DFT results

Crystal, Symmetry, Theory, Remark, Result
Lu(SeO3)F, P21/m, r2SCAN, -, magnetic moment 0.00 μB per formula unit
orthorhombic zinc nickel manganese oxide (ZnNiMnO4), Imma, r2SCAN+U, -, net magnetic moment 1.00 μB per formula unit
Ba6Sr4O, P-4, r2SCAN, -, magnetic moment 0.00 μB/formula unit
tetragonal SrCaZn intermetallic, P4/nmm, r2SCAN, -, magnetic moment 0.00 μB per formula unit
monoclinic magnesium oxalate, P2_1/c, r2SCAN+rVV10, -, total spin moment 0.00 μB per formula unit
cubic uranium nitride, Fm-3m, r2SCAN, in its own antiferromagnetic order, net magnetic moment per f.u. 0.00 μB
TaNi2Be, Fm-3m, r2SCAN+rVV10, -, magnetic moment 0.00 μB per formula unit
TiTa3Ni12, P4/mmm, r2SCAN, -, magnetic moment 0.00 μB/formula unit
KBiF4, Pmmn, r2SCAN, -, total magnetic moment 0.00 μB per formula unit
tetragonal titanium niobium oxide (TiNbO4), I-4m2, r2SCAN-L, -, net magnetic moment 0.67 μB/formula unit
cubic LaThNi4 intermetallic, F-43m, r2SCAN, -, total magnetic moment 0.00 μB per formula unit
Sr4Ni3O9, P321, r2SCAN, the magnetic order is undecided, magnetic moment 0.67 μB per formula unit
hexagonal NaY3SiS7, P6_3, r2SCAN, -, total magnetic moment 0.00 μB/formula unit
orthorhombic calcium chromium nitride (Ca3CrN3), Cmcm, r2SCAN, other calculations of this phase find no net moment, net magnetic moment 1.00 μB per formula unit
monoclinic GdCrOS2, C2/m, r2SCAN, -, total spin moment 0.00 μB per formula unit
YNi2In, Pmma, revTPSS, -, magnetic moment per formula unit 0.00 μB